Computed values

According to r²SCAN, tetragonal magnesium zinc selenide (Mg$_{3}$ZnSe$_{4}$) [I$\bar{4}$2m, tetragonal] has a unit cell volume of 406.2 Å³ and a number of formula units Z of 2.

According to MACE-MPA-0 (machine-learned potential), MgLa2CoAg [P4/mmm] has a unit cell volume of 137.0 Å³ and a number of atoms in the cell of 5.

At the GGA-PBE level, ferroselite (iron diselenide) shows a unit cell volume (6 atoms) of 101.4 Å³.

According to vdW-DF3-opt2, Hf2Ta3Se2 [I4/mmm] has a unit cell volume of 272.0 Å³ and a number of atoms in the cell of 14.

According to r²SCAN+rVV10, hexagonal titanium molybdenum indium carbide (TiMoInC) [P6$_{3}$mc, hexagonal] has a unit cell volume of 116.1 Å³ and a number of atoms in the cell of 8.

At the r²SCAN level, orthorhombic calcium copper nitride (Ca$_{2}$Cu$_{5}$N$_{3}$) [Pmm2, orthorhombic] shows a unit cell volume of 1053 Å³, a number of formula units Z of 8 and a volume per atom of 13.16 Å³.

According to GGA-PBEsol, Mo2Co5Ni [Amm2] has a unit cell volume of 178.0 Å³ and a number of formula units Z of 2.

At the HSE level, tetragonal ordered Ta$_{0.5}$Nb$_{2.5}$Si$_{2}$ [P4/m, tetragonal] shows a unit cell volume (10 atoms) of 156.7 Å³.

According to PET-OMAD-S (machine-learned potential), Ir2Ag5 [C2/m] has a unit cell volume of 223.6 Å³ and a number of atoms in the cell of 14.

At the r²SCAN+D3(BJ) level, orthorhombic Mo1 S1 Se1 [Pnnm, orthorhombic] shows a unit cell volume (12 atoms) of 230.2 Å³.

According to HSE06+D3(BJ), CdAsSe3 [R-3] has a unit cell volume (hexagonal axes, 30 atoms) of 732.0 Å³ and a volume per atom of 24.40 Å³.

According to optPBE-vdW, rhombohedral yttrium scandium phosphide (Y$_{5}$Sc$_{3}$P$_{8}$) [R$\bar{3}$m, rhombohedral] has a unit cell volume (hexagonal axes, Z = 3) of 1031 Å³.

At the r²SCAN+SOC level, α-W2C [P-3m1] shows a unit cell volume (Z = 1) of 37.41 Å³.

According to GGA-PBEsol, hexagonal ThHg$_{3}$ intermetallic [P6$_{3}$/mmc, hexagonal] has a unit cell volume (8 atoms) of 191.7 Å³.

According to PET-OMat-S (machine-learned potential), Cd5SSe2Te2 [R3m] has a unit cell volume (hexagonal axes) of 948.2 Å³ and a number of formula units Z of 3.

At the r²SCAN level, trigonal ordered Ga$_{0.5}$Al$_{0.5}$N [P3m1, trigonal] shows a unit cell volume of 43.67 Å³ and a number of atoms in the cell of 4.

According to r²SCAN, orthorhombic rubidium thallium aluminum fluoride (RbTlAlF$_{5}$) [Pmmm, orthorhombic] has a unit cell volume of 144.8 Å³, a number of formula units Z of 1 and a volume per atom of 18.10 Å³.

At the SevenNet-l3i5 (machine-learned potential) level, monoclinic Ge2 Sn1 Te3 [Cm, monoclinic] shows a unit cell volume of 363.5 Å³ and a number of formula units Z of 2.

According to r²SCAN, AlGa3Si2O10 [Pnn2] has a unit cell volume of 364.9 Å³ and a number of atoms in the cell of 32.

According to HSE06+D3(BJ), triclinic In2 Se1 Te1 [P1, triclinic] has a unit cell volume of 109.8 Å³ and a number of formula units Z of 1.

At the r²SCANh level, tetragonal magnesium cadmium zinc sulfide (MgCd$_{11}$Zn$_{4}$S$_{16}$) [I$\bar{4}$2m, tetragonal] shows a unit cell volume (64 atoms) of 1508 Å³.

According to r²SCAN, orthorhombic ruthenium silicide (Ru$_{3}$Si) [Pnma, orthorhombic] has a unit cell volume of 212.5 Å³ and a number of formula units Z of 4.

At the GGA-PBE level, rhombohedral aluminum indium nitride (AlInN$_{2}$) [R$\bar{3}$m, rhombohedral] shows a unit cell volume (hexagonal axes) of 129.7 Å³, a number of formula units Z of 3 and a volume per atom of 10.81 Å³.

At the PET-OMat-S (machine-learned potential) level, monoclinic calcium lanthanum silver telluride (CaLaAgTe$_{3}$) [P2$_{1}$/m, monoclinic] shows a unit cell volume (12 atoms) of 383.7 Å³.